Simulation summary

According to DFT (r2SCAN), EuYSi2O7 (C2, No. 5) has a nearest-neighbour Si–O distance of 1.62 Å, a nearest-neighbour Y–O distance of 2.25 Å and a nearest-neighbour Eu–O distance of 2.29 Å.
According to r2SCAN+rVV10, tetragonal BaTiO3 (110) with a delafossite PtCoO2 (01-12) overlayer (remark: this method failed a lab check: work of separation) has an interfacial work of separation of 0.91 J/m2.
At the r2SCAN+rVV10 with HSE06 band edges level, substitutional O on the Se site (O_Se) in AgBiP2Se6 (R-3, No. 148) (site 18f at 0.0 0.37 0.63, in the growth that favours it most) shows a charge-state +1 formation energy (E_F at the VB maximum) of 0.48 eV, a charge-state 0 formation energy (E_F at the VB maximum) of 0.66 eV, a charge-state -1 formation energy (E_F at the VB maximum) of 2.74 eV and a charge-state -2 formation energy (E_F at the VB maximum) of 4.23 eV.
According to DFT (r2SCAN), Hf5TaCo6 (Immm, No. 71) has a density of states at the Fermi energy of 0.51 per eV per atom.
At the DFT (r2SCAN) level, AgScSeS (R3m, No. 160) shows an effective LO phonon energy ħω_LO of 33 meV.
At the DFT (r2SCAN) level, YMgIn (P63/mmc, No. 194) shows an imaginary part of the interband dielectric function at 3 eV of 15 and an imaginary part of the interband dielectric function at 5 eV of 5.3.
At the DFT (r2SCAN) level, HfTiCr4 (F-43m, No. 216) shows an elastic constant C11 of 292 GPa, an elastic constant C12 of 164 GPa and an elastic constant C44 of 80.6 GPa.
At the DFT (r2SCAN) level, GaAl2P3 (Cc, No. 9) (remark: signs depend on the cell's orientation) shows a second harmonic generation (SHG) coefficient d33 of -27.9 pm/V, a second harmonic generation (SHG) coefficient d12 of -19.1 pm/V, a second harmonic generation (SHG) coefficient d11 of 19.0 pm/V, a second harmonic generation (SHG) coefficient d32 of 13.5 pm/V, a second harmonic generation (SHG) coefficient d31 of 13.5 pm/V and a second harmonic generation (SHG) coefficient d13 of 0.04 pm/V.
At the r2SCAN+U level, CuMg30MnO32 (P4/mmm, No. 123) shows a valence band edge splitting ΔE_v between spin channels of 0.66 eV and an energy of the other spin channel's band edge above the conduction band minimum of 3.15 eV.
At the r2SCAN+rVV10 level, Au3Ag (P63/mmc, No. 194) (remark: doubtful: it includes the strain energy of another functional's geometry) shows a formation enthalpy of -0.05 eV atom⁻¹.
At the r2SCAN+U level, CaCu3Mn2Ru2O12 (C2/m, No. 12) shows a ρλ along the worst axis of 91.1 ×10⁻¹⁶ Ω m² and a transport spin polarization of 100 %.
At the DFT-PBEsol level, SmAs2O4Br (P4/mmm, No. 123) shows a crystal density of 6.358 g/cm3, an average nearest-neighbor distance of 2.227 Å, an a-axis lattice constant of 3.652 Å, a unit-cell edge length c of 8.697 Å and an average As-site bond length (4 nearest neighbors) of 2.036 Å.